r²SCAN gives trigonal ordered In$_{0.5}$Al$_{0.5}$Sb [P3m1] (biaxially strained by +3% in the (11$\bar{2}$0) plane) a perpendicular strain ε$_{⊥}$ along the (11$\bar{2}$0) normal of -1.675 %. r²SCAN gives orthorhombic DyCrB$_{4}$ [Pbam] a distance between nearest boron atoms of 1.72 Å, a minimum Cr–B interatomic distance of 2.27 Å and a minimum Dy–B interatomic distance of 2.62 Å.